DFT results

Cr3Au5 in Cmmm by HISS (remark: not the ground state) => computed electronic band gap 0.0 eV
Heusler SnPd2Sc by DFT (PBEsol) => magnetic moment 0.0 μB/atom
calcium ferrite-type CaAl2O4 in Pnma by DFT (r2SCAN) (remark: without LO-TO splitting) => highest-frequency Γ mode without LO–TO splitting 795 1/cm
OsNiBi2O8 in P-1 by r2SCAN+U => n(Os 5d) per atom summed over filled states 4.8, E_F-referenced center of mass of the occupied Os 5d partial DOS -6.14 eV, n(O 2p) per atom summed over filled states 4.9, E_F-referenced center of mass of the occupied O 2p partial DOS -3.42 eV
Pb2Mn2CrO9 in P-1 by Boltzmann equation in r2SCAN+U => wave-like tunneling fraction of the lattice thermal conductivity at room temperature from the Boltzmann transport equation with r2SCAN+U 26.82 %, mean relative phonon linewidth at room temperature (r2SCAN+U) 5.3 %
HfPtSi in F-43m by MGGAC => m_h* (harmonic average over directions) 0.413 m₀
ZrCuBa2Te5 in Cmc2_1 by r2SCAN+rVV10 => computed electronic band gap 0.0 eV
C12H8Br2CoN4 in Pnnm by r2SCAN+rVV10 => average Bader volume of Co 10.6 Å^3, average Bader volume of C 10.7 Å^3, average Bader volume of N 18.6 Å^3, average Bader volume of H 5.8 Å^3, average Bader volume of Br 32.9 Å^3
CdSbBr in P21/m by PET-OMAD-S+D3(BJ) (machine-learned potential) => Hill-averaged Poisson ratio 0.294
MnNaFr2H6 in P-3m1 by DFT (r2SCAN) => average volume per atom 20 Å³ per atom
Sr2Zn4GeSi3 in P-4m2, In substituting for Si (4-fold site), 1 in 12 by r2SCAN+SOC (remark: doubtful) => electronic density of states near the Fermi level (within about 0.4 eV) 0.180 states/eV per atom
GaFeLi2O4 in P2/m by r2SCAN+U => critical temperature for antiferromagnetic order 38 K, magnetic transition temperature from mean-field theory (MFT) 79 K, paramagnetic Curie–Weiss temperature 16 K, magnon energy bandwidth 16 meV, max. magnon speed 2.4 km s⁻¹, magnon velocity (minimum) 0.36 km s⁻¹
SnSrS3 in R-3 by r2SCAN+rVV10 => S-site V_zz -9.96 ×10²¹ V/m², EFG asymmetry parameter η at the S site 0.84, magnitude of C_Q(S) 16.7 MHz, frequency of the uppermost S NQR line 9.29 MHz
Ni2Y5Te in I4/mcm by DFT (r2SCAN) (remark: metallic, and in good metals electrons carry most of the heat) => ratio of bulk to shear moduli (K/G) 2.82, longitudinal acoustic velocity 4.02 km s⁻¹, shear wave velocity 1.97 km s⁻¹, v_m 2.22 km s⁻¹, T_D 227 K, theoretical minimum κ_L 0.53 W m-1 K-1
BiCaTlCl6 in P-31c by r2SCAN+rVV10 => computed E_g^dir 3.95 eV, computed band-gap energy (incl. SOC) 2.75 eV
V6ZnAl5 in Immm by DFT (r2SCAN) (remark: The state that began with all its spins parallel has lost its moments, and lies 106 meV per spin above this order in r2SCAN, which is far less than parallel spins do in the model. So its spins don't follow the model, and none of these values can be relied on) => critical temperature for antiferromagnetic order 1980 K, magnetic transition temperature from mean-field theory (MFT) 2530 K, paramagnetic Curie–Weiss temperature -1600 K, magnon energy bandwidth 801 meV, max. magnon speed 210 km s⁻¹